r2SCAN shifted to the HSE06 gap gives Cu2DyLuO2Se2 (space group P4mm) an ordinary index n_o at 589 nm (E ⊥ c) of 2.85 and a refractive index for 589 nm light polarised parallel to the c-axis of 2.70.

r2SCAN+rVV10 shifted to the HSE06 gap gives H16N4O7P2 (space group C2/c) a 589 nm index of refraction with vibration direction approximately normal to (100) of 1.51, a refractive index at 5° from [001] at a wavelength of 589 nm of 1.52 and a b-axis refractive index at 589 nm of 1.52. Experiment gives it a refractive index of 1.521 (at 589 nm, greatest principal value).

r2SCAN+U+rVV10 shifted to the HSE06 gap predicts that CrGe2F6 (space group C2/c) has a b-axis refractive index at 589 nm of 1.68, a refractive index at 14° from [001] at a wavelength of 589 nm of 1.69 and a principal refractive index at 589 nm (32° from a) of 1.73.

r2SCAN+rVV10 shifted to the HSE06 gap predicts that C13H14N4OS (space group P21) has a b-axis refractive index at 589 nm of 1.67, a principal refractive index at 589 nm (15° from a) of 1.88 and a refractive index at 27° from [001] at a wavelength of 589 nm of 1.98.

r2SCAN shifted to the HSE06 gap gives B24Be2C (space group C222) a refractive index n along [100] at λ = 589 nm of 2.95, a b-axis refractive index at 589 nm of 3.00 and a refractive index for 589 nm light polarised parallel to the c-axis of 2.91.

r2SCAN shifted to the HSE06 gap predicts that Ag2Se (space group Cmcm) has a refractive index n along [100] at λ = 589 nm of 3.77, a b-axis refractive index at 589 nm of 3.90 and a refractive index for 589 nm light polarised parallel to the c-axis of 3.09.

r2SCAN shifted to the HSE06 gap gives Li2(OH)Cl (space group Pnma) a refractive index n along [100] at λ = 589 nm of 1.49, a b-axis refractive index at 589 nm of 1.49 and a refractive index for 589 nm light polarised parallel to the c-axis of 1.51.

r2SCAN shifted to the HSE06 gap + SOC gives TaHTe2 (space group R3m) an ordinary index n_o at 589 nm (E ⊥ c) of 4.51 and a refractive index for 589 nm light polarised parallel to the c-axis of 3.80.

r2SCAN shifted to the HSE06 gap gives F6OsSr (space group P-1) a n(589 nm) at 30° from the b axis of 1.63, a refractive index at 24° from [001] at a wavelength of 589 nm of 1.65 and a principal refractive index at 589 nm (51° from a) of 1.70.

r2SCAN shifted to the HSE06 gap predicts that Na4Li5(BO3)3 (space group C2/c) has a principal refractive index at 589 nm (33° from a) of 1.55, a b-axis refractive index at 589 nm of 1.55 and a refractive index at 16° from [001] at a wavelength of 589 nm of 1.57.

r2SCAN+U+rVV10 shifted to the HSE06 gap gives Cl2CrI (space group C2/m) a refractive index at 30° from [001] at a wavelength of 589 nm of 2.13, a principal refractive index at 589 nm (43° from a) of 2.42 and a b-axis refractive index at 589 nm of 2.48.

r2SCAN shifted to the HSE06 gap gives IO5Rb3 (space group Cmcm) a refractive index n along [100] at λ = 589 nm of 1.71, a b-axis refractive index at 589 nm of 1.68 and a refractive index for 589 nm light polarised parallel to the c-axis of 1.70.

r2SCAN+rVV10 shifted to the HSE06 gap gives ordered Cs0.5Rb0.125K0.375Cl (space group R-3m) an ordinary index n_o at 589 nm (E ⊥ c) of 1.58 and a refractive index for 589 nm light polarised parallel to the c-axis of 1.59.

r2SCAN+rVV10 shifted to the HSE06 gap predicts that (CH3NH3)2AgRuCl6 (space group P-1) has a n(589 nm) at 43° from the b axis of 1.87, a refractive index at 20° from [001] at a wavelength of 589 nm of 1.97 and a principal refractive index at 589 nm (16° from a) of 1.99.

r2SCAN shifted to the HSE06 gap predicts that Cu2HfMnS4 (space group I-42m) has an ordinary index n_o at 589 nm (E ⊥ c) of 2.83 and a refractive index for 589 nm light polarised parallel to the c-axis of 2.92.

r2SCAN shifted to the HSE06 gap predicts that BaNbNpO6 (space group P-31c) has an ordinary index n_o at 589 nm (E ⊥ c) of 2.13 and a refractive index for 589 nm light polarised parallel to the c-axis of 1.87.